Simulation summary

| Crystal | Space group | System | Functional | Remark | Result |
|---|---|---|---|---|---|
| hexagonal Hg<sub>3</sub>BeS<sub>4</sub> | P6<sub>3</sub>mc, No. 186 | - | r2SCAN+rVV10 | - | volume 22.1 Å³ per atom |
| cubic SiAs<sub>4</sub>Se<sub>8</sub> | F-43m, No. 216 | - | r2SCAN+rVV10 | - | energy above hull 49 meV/atom; cohesive energy 3.15 eV/atom; density 4.91 g/cm³ |
| orthorhombic ScHf<sub>2</sub>Co | Cmcm, No. 63 | - | DFT-r2SCAN | - | field gradient Vzz (Sc) -1.95 ×10²¹ V/m²; field gradient's asymmetry (Sc) 0.56; quadrupole coupling size (Sc) 10.4 MHz; highest NQR line (Sc) 2.15 MHz; field gradient Vzz (Hf) 11.6 ×10²¹ V/m²; field gradient's asymmetry (Hf) 0.57 |
| orthorhombic Sr<sub>2</sub>SnO<sub>4</sub> | Cmce, No. 64 | hydrogen at an interstitial site, growth conditions most conducive to defect formation | r2SCAN with HSE06 band edges | - | formation energy with Fermi level in mid gap 0.47 eV |
| SrZrN2 | R-3m | - | DFT-HSE06 | - | theoretical least direct gap 1.73 eV |
| rhombohedral ordered K<sub>0.2</sub>Na<sub>0.8</sub>Cl | R-3m, No. 166 | - | DFT-HSE06 | - | theoretical least direct gap 6.54 eV |
| monoclinic Rb<sub>3</sub>Sr<sub>2</sub>UO<sub>6</sub> | C2/m, No. 12 | 600 K | r2SCAN+U | - | lattice thermal conductivity 1.6 W/(m K); isotopically pure lattice thermal conductivity 1.6 W/(m K); lattice thermal conductivity in 100 nm grains 1.4 W/(m K); lattice thermal diffusivity 0.76 mm²/s; isochoric heat capacity 2.14 MJ/(m³ K); heat capacity weighted anharmonic linewidth percent of frequency 5.4 |
| Fe2PdB2 | P4/mbm | - | DFT-HSE06 | doubtful: it includes the strain energy of another functional's geometry | formation energy -0.02 eV per atom |
| orthorhombic CaGa<sub>2</sub>Se<sub>2</sub>Te<sub>2</sub> | Cccm, No. 66 | biaxial ε<sub>∥</sub> = +3.6%, (001) plane | DFT-HSE06 | - | volume 30.4 Å³ per atom |
| tetragonal AgSe | I4/m, No. 87 | - | DFT-r2SCAN | - | density of states within about 0.2 eV of the Fermi level 0.334 states/eV per atom |
| β-silicon nitride-structured Si<sub>3</sub>N<sub>4</sub>(10−10) covered by Li(110) | - | - | r2SCAN+rVV10 | this method failed its lab check | work of separation 2.85 J/m²; work of adhesion (at most twice the metal's surface energy) 1.10 J/m²; contact angle 0 degrees |
| rhombohedral Sc<sub>4</sub>PtCu<sub>2</sub>Al | R-3m, No. 166 | - | DFT-r2SCAN | - | shear modulus 42.8 GPa; Young's modulus 113 GPa; Poisson ratio 0.32; density 6.17 g/cm³; hydrostatic bulk modulus 102 GPa; universal anisotropy index 0.60 |
| rhombohedral Ba<sub>7</sub>Fe<sub>5</sub>Ge<sub>2</sub>O<sub>20</sub> | R-3m, No. 166 | - | r2SCAN+U | - | spin polarisation of current 100 % |
| triclinic FeSi<sub>4</sub>As<sub>4</sub> | P1, No. 1 | tin at the arsenic position, Wyck. 1a, frac. coords. 0.33 0.23 0.77 | r2SCAN with HSE06 band edges | - | zero phonon line (hole capture at charge -1) 0.95 eV; relaxation energy (hole capture at charge -1) 0.12 eV; mean phonon energy (hole capture at charge -1) 34 meV; lower bound on the Huang Rhys factor (hole capture at charge -1) 3.6; emission peak if radiative (hole capture at charge -1) 0.83 eV |
| monoclinic MgBe<sub>2</sub>Te<sub>3</sub> | Cc, No. 9 | - | r2SCAN+rVV10 | - | theoretical least direct gap 2.70 eV; theoretical band gap with spin-orbit coupling 2.12 eV |
| orthorhombic K<sub>2</sub>TcN<sub>3</sub> | Cmcm, No. 63 | - | DFT-r2SCAN | - | energy above hull 12 meV/atom; cohesive energy 4.04 eV/atom; density 3.02 g/cm³ |
| hexagonal MnMoSe<sub>4</sub> | P-6m2, No. 187 | 600 K | r2SCAN+rVV10 | - | lattice thermal conductivity within one 100 nm grain (a) 11 W/(m K); lattice thermal conductivity within one 100 nm grain (b) 11 W/(m K); lattice thermal conductivity within one 100 nm grain (c) 0.53 W/(m K) |
| monoclinic AuRh(SO<sub>4</sub>)<sub>2</sub> | C2/m, No. 12 | - | DFT-HSE06 | - | theoretical least direct gap 2.62 eV; theoretical band gap with spin-orbit coupling 2.35 eV; theoretical least direct gap with spin-orbit coupling 2.38 eV |
| MgCd2Se2S | Cmc21 | - | DFT-r2SCAN | - | refractive indices for light polarised (along a) 2.286; refractive indices for light polarised (along b) 2.286; refractive indices for light polarised (along c) 2.303 |
| trigonal CaSnTeO<sub>6</sub> | P-31c, No. 163 | (0001)-oriented surface, terminated by half a plane of Ca over 3 O | DFT-r2SCAN | - | filled surface states above valence top 0.24 eV; tensile surface stress averaged over directions -1.4 N/m |
| cubic Li<sub>2</sub>InBi | Fm-3m, No. 225 | (331)-oriented surface | r2SCAN+rVV10 | perhaps lowered by a distortion | surface energy 0.52 J/m² |
| Ba3CrNb2O9 | P-3m1 | - | r2SCAN+U | - | log moment slope with log volume 0.46; hydrostatic bulk modulus 173 GPa |
| Zn4Si3GeN8 | P1 | - | DFT-r2SCAN | - | lowest optical phonon at the zone centre (negative if imaginary) 141.2 cm⁻¹; mean electronic relative permittivity 4.943; long-wavelength refractive index (mean over directions) 2.223 |
| rhombohedral MgGa<sub>2</sub>Se<sub>2</sub>S<sub>2</sub> | R-3m, No. 166 | nitrogen at the selenium position | r2SCAN+rVV10 with HSE06 band edges | - | unpaired electrons (charge +1) 0.00; unpaired electrons (charge 0) 1; unpaired electrons (charge -1) 0.00 |